DFT results

According to r²SCAN+SOC, holes in the valence band of ilmenite-type MgGeO3 (space group No. 148) has a Seebeck coefficient at 600 K (doping 1e+18 per cm³) of 869 μV/K, a Seebeck coefficient at 600 K (doping 1e+19 per cm³) of 671 μV/K, a Seebeck coefficient at 600 K (doping 1e+20 per cm³) of 473 μV/K and a Seebeck coefficient at 600 K (doping 1e+21 per cm³) of 278 μV/K. According to r²SCAN+SOC, CB electrons in PbPdF4 (space group No. 140) (remark: The undoped crystal's own electrons and holes change the coefficient by 10 μV/K or more up to 10¹⁸ per cm³ at 900 K, and the second set's often at heavier doping and lower temperature too. Those values hang on the gap, and on giving electrons and holes the same relaxation time. r2SCAN usually makes a gap too narrow. HSE06 gives these bands a gap of 2.87 eV) has a Seebeck coefficient at 600 K (doping 1e+18 per cm³) of -618 μV/K, a Seebeck coefficient at 600 K (doping 1e+19 per cm³) of -421 μV/K, a Seebeck coefficient at 600 K (doping 1e+20 per cm³) of -233 μV/K and a Seebeck coefficient at 600 K (doping 1e+21 per cm³) of -101 μV/K. At the HSE06+SOC level, CB electrons in CdIn2GeAs4 (space group No. 121) shows a Seebeck coefficient at 600 K (doping 1e+18 per cm³) of -184 μV/K and a Seebeck coefficient at 600 K (doping 1e+19 per cm³) of -69 μV/K. According to r²SCAN+SOC, CB electrons in 6H-Ba3SrTa2O9 has a Seebeck coefficient at 600 K (doping 1e+18 per cm³) of -678 μV/K, a Seebeck coefficient at 600 K (doping 1e+19 per cm³) of -480 μV/K, a Seebeck coefficient at 600 K (doping 1e+20 per cm³) of -290 μV/K and a Seebeck coefficient at 600 K (doping 1e+21 per cm³) of -138 μV/K. According to HSE06+SOC, electrons in half-Heusler ZrNiSn (space group F-43m) has a Seebeck coefficient at 600 K (doping 1e+18 per cm³) of -454 μV/K, a Seebeck coefficient at 600 K (doping 1e+19 per cm³) of -410 μV/K, a Seebeck coefficient at 600 K (doping 1e+20 per cm³) of -221 μV/K and a Seebeck coefficient at 600 K (doping 1e+21 per cm³) of -73 μV/K. According to r²SCAN+SOC, electrons in BiCd2O2(AsO4) (space group Cmc21) has a Seebeck coefficient at 600 K (doping 1e+18 per cm³) of -664 μV/K, a Seebeck coefficient at 600 K (doping 1e+19 per cm³) of -465 μV/K, a Seebeck coefficient at 600 K (doping 1e+20 per cm³) of -268 μV/K and a Seebeck coefficient at 600 K (doping 1e+21 per cm³) of -78 μV/K. At the HSE06 level, CB electrons in NdIrSi3 (space group No. 107) shows a Seebeck coefficient at 600 K (doping 1e+18 per cm³) of 7 μV/K, a Seebeck coefficient at 600 K (doping 1e+19 per cm³) of 7 μV/K, a Seebeck coefficient at 600 K (doping 1e+20 per cm³) of 7 μV/K and a Seebeck coefficient at 600 K (doping 1e+21 per cm³) of 6 μV/K. According to HSE06, holes in the valence band of ErBi2O4Cl (space group No. 123) has a Seebeck coefficient at 600 K (doping 1e+18 per cm³) of 664 μV/K, a Seebeck coefficient at 600 K (doping 1e+19 per cm³) of 466 μV/K, a Seebeck coefficient at 600 K (doping 1e+20 per cm³) of 274 μV/K and a Seebeck coefficient at 600 K (doping 1e+21 per cm³) of 123 μV/K.